Calculated properties

When Ca2AuAl7 (P-4m2) is calculated with AM05, the theoretical band gap is 0.00 eV. When TlO(OH) (Pmn2₁, #31) is calculated with DFT-HSE06, the theoretical band gap is 1.17 eV. We ran DFT-HSE06 on K₂GaH₅ (P4/mmm, #123) (fixed K₂AlH₅ cell) and found that its theoretical band gap is 2.10 eV. We ran AM05 on Mg₂LaBiO₆ (R-3, #148) and found that its theoretical band gap is 1.30 eV.